r2SCAN+rVV10 gives K2SnBr6 [P4/mnc] a unit cell volume (18 atoms) of 571.7 Å³.
r²SCAN gives FeB-type YNi [Pnma] a unit cell volume of 160.9 Å³ and a number of atoms in the cell of 8.
r²SCAN predicts that HfVMnOs [F$\bar{4}$3m] has a unit cell volume (16 atoms) of 232.1 Å³.
MACE-MPA-0 (machine-learned potential) predicts that MgPd$_{2}$Al$_{2}$ [P$\bar{1}$] has a unit cell volume of 82.05 Å³, a number of atoms in the cell of 5 and a volume per atom of 16.41 Å³.
SevenNet-l3i5 (machine-learned potential) gives Ti$_{4}$NbV$_{3}$Si$_{4}$ [I$\bar{4}$2m] a unit cell volume (24 atoms) of 362.1 Å³.
PET-OMAD-S (machine-learned potential) gives SrSiV$_{2}$O$_{8}$ [P$\bar{3}$] a unit cell volume (12 atoms) of 159.1 Å³.
r²SCAN gives LiAlHf2O6 [P4/mmm] a unit cell volume of 128.0 Å³ and a number of formula units Z of 1.
r²SCAN predicts that Cs$_{3}$AcV$_{2}$O$_{8}$ [P$\bar{3}$m1] has a unit cell volume of 291.8 Å³ and a number of atoms in the cell of 14.
r²SCAN gives InGa$_{2}$Al$_{2}$Sb$_{5}$ [I$\bar{4}$m2] a unit cell volume (20 atoms) of 606.3 Å³.
r²SCAN gives MgY2S3 [P-3m1] a unit cell volume (Z = 1) of 120.7 Å³.
r2SCAN+rVV10 predicts that CuGaTeSe [Cc] has a unit cell volume (16 atoms) of 386.4 Å³.
r²SCAN predicts that YNiGa$_{4}$ [Cmcm] has a unit cell volume (24 atoms) of 403.4 Å³.
r²SCAN gives In$_{2}$AlP$_{2}$As [Imm2] a unit cell volume of 295.7 Å³, a number of atoms in the cell of 12 and a volume per atom of 24.64 Å³.
GGA-PBE predicts that CeCu2Al7 [Cmmm] has a unit cell volume of 347.8 Å³ and a number of atoms in the cell of 20.
r2SCAN+rVV10 gives Tl$_{2}$TeCl$_{6}$ [P2$_{1}$/c] a unit cell volume of 504.9 Å³ and a number of atoms in the cell of 18.
GGA-PBE predicts that BiNiO$_{3}$ [P4mm] has a unit cell volume of 58.97 Å³, a number of atoms in the cell of 5 and a volume per atom of 11.79 Å³.